[r²SCAN] Mo2Ba3O9 in R-3c, No. 167: vib. entropy (50 K) = 46 J/(mol K), vib. entropy (100 K) = 125 J/(mol K), vib. entropy (200 K) = 256 J/(mol K), vib. entropy (298 K) = 357 J/(mol K), vib. entropy (600 K) = 570 J/(mol K), vib. entropy (1000 K) = 741 J/(mol K)
[r²SCAN] NiSbAs in P2/m, No. 10: energy above the convex hull = 61 meV/atom, E_coh = 3.53 eV/atom, DOS(E_F) = 0.39 per eV per atom, bare linear specific-heat coefficient γ_b = 2.73 mJ/(mol K²), D_calc = 7.55 g cm⁻³, energy of formation including the spin-orbit interaction = -0.175 eV/atom
[r²SCAN] ZnBaGe in P63/mmc, No. 194: vib. entropy (50 K) = 20.1 J/(mol K), vib. entropy (100 K) = 54.0 J/(mol K), vib. entropy (200 K) = 99.9 J/(mol K), vib. entropy (298 K) = 128.4 J/(mol K), vib. entropy (600 K) = 180.0 J/(mol K), vib. entropy (1000 K) = 218.1 J/(mol K)
[PBEsol+DMFT] Heusler AlCo2Nb, sheared by +3% between the [001] and [110] axes: Sommerfeld coefficient γ = 26.832 mJ/(mol K²)
[r²SCAN] Ti2AgZn in P4/mmm: energy above the convex hull = 60 meV/atom, E_coh = 3.53 eV/atom, DOS(E_F) = 0.58 per eV per atom, bare linear specific-heat coefficient γ_b = 5.48 mJ/(mol K²), D_calc = 6.88 g cm⁻³
[PBEsol+DMFT] L12 GaFe3, uniaxial [111] strain of +0.75%: Sommerfeld coefficient γ = 107.96 mJ/(mol K²)
[r²SCAN, quasi-harmonic to first order, at constant pressure, with the electrons' part, if any] gamma-Y2Si2O7: constant-pressure heat capacity C_p at 300 K computed with the r2SCAN functional = 188 J/(mol K)
[r²SCAN] AuCuNi2 in I-4m2, No. 119: energy above the convex hull = 107 meV/atom, E_coh = 4.08 eV/atom, DOS(E_F) = 1.12 per eV per atom, bare linear specific-heat coefficient γ_b = 10.60 mJ/(mol K²), D_calc = 12.53 g cm⁻³, energy of formation including the spin-orbit interaction = 0.061 eV/atom